* Sn2SiN4 [No. 74]: hybrid DFT (HSE06) conventional cell volume 317.5 Å³, number of formula units Z 4, volume per atom 11.34 Å³
* CaTb3MgSi3 [No. 162]: DFT (r2SCAN) conventional cell volume 385.1 Å³, number of formula units Z 2
* Ga8SnSi7O28 [No. 1]: DFT (r2SCAN) conventional cell volume 494.6 Å³, number of formula units Z 1, volume per atom 11.24 Å³
* CrB-type YGe [Cmcm]: AM05 conventional cell volume (Z = 4) 176.7 Å³